[r2SCAN meta-GGA] rocksalt lanthanum monotelluride: polycrystalline shear modulus G = 23.2 GPa, orientation-averaged Young's modulus = 61.5 GPa, isotropic Poisson's ratio = 0.324, c11 = 145 GPa, c12 = 14.6 GPa, c13 = 14.6 GPa
[r2SCAN meta-GGA] GdLa₇O₁₂ [I2₁2₁2₁]: EFG tensor eigenvalue Vzz for Gd = -9.10 ×10²¹ V/m², asymmetry parameter of the electric field gradient at Gd = 0.12, unsigned quadrupole coupling constant (QCC) of Gd = 279 MHz, highest ν_NQR(Gd) = 140 MHz
[r2SCAN+SOC] germanous oxide [Pca2₁], holes: max. power factor/τ (T = 300 K) = 5.2 ×10¹⁰ W/(m K² s), max. power factor/τ (T = 600 K) = 14 ×10¹⁰ W/(m K² s), max. power factor/τ (T = 900 K) = 24 ×10¹⁰ W/(m K² s)
[HSE06+D3(BJ)] MoZrS₄ [Pm], -1.5% (001) biaxial strain: density of states within about 0.2 eV of the Fermi energy = 0.205 states/eV per atom, strain energy per atom = 6.557 meV per atom, half-trace of the in-plane stress tensor (compression negative) = -3.775 GPa
[r2SCAN meta-GGA] LaOSe [Cmce], at a temperature of 600 K: 50% thermal conductivity accumulation frequency at 100 nm grain size = 67 cm-1, 90% thermal conductivity accumulation frequency at 100 nm grain size = 331 cm-1
[HSE06 hybrid DFT] BeHg₄Se₅ [I4̄]: calculated minimum direct band gap = 0.62 eV
[r2SCAN meta-GGA] AlMn₄Si₃ (022̄1) surface [R3]: surface energy σ = 1.93 J m⁻²
[PET-OMat-S (machine-learned potential)] Fe₃MnHf₄ [P4/mmm], Hf_Mn×, 32-site supercell, all Δμ = 0 relative to the elemental phases: formation energy = 2.33 eV